{"formula": "CaCuF4", "sg": "I4/mcm", "case": "(100) facet, outermost layer 2 F, subsurface CaCu", "xc": "r2SCAN", "filled surface states above valence top [eV]": 0.20, "tensile surface stress averaged over directions [N/m]": 0.3}
{"formula": "cesium 5-azidotetrazolate", "sg": "P212121", "case": "(110) facet, outermost layer N, subsurface N (out of CsN), 2 N (out of CN4), 2 N (out of 3 N), C, CsN, N (out of 3 N), CN2 (out of CN4), Cs (out of CsN), N and N", "xc": "r2SCAN", "filled surface states above valence top [eV]": 0.11, "tensile surface stress averaged over directions [N/m]": 0.1}
{"formula": "CaZrGeO5", "sg": "P-1", "case": "(10-2) facet, outermost layer O, subsurface O and O", "xc": "r2SCAN", "filled surface states above valence top [eV]": 0.71, "tensile surface stress averaged over directions [N/m]": 0.7}
{"formula": "Aurivillius-phase strontium bismuth tantalate", "sg": "Cmc21", "case": "(100) facet, outermost layer a half layer of O, subsurface Bi", "xc": "r2SCAN", "filled surface states above valence top [eV]": 0.28, "tensile surface stress averaged over directions [N/m]": -0.8}
{"formula": "Ca5As4P4", "sg": "C2/m", "case": "(110) facet, outermost layer a half layer of Ca, subsurface As", "xc": "r2SCAN", "filled surface states above valence top [eV]": 0.31, "tensile surface stress averaged over directions [N/m]": 0.1}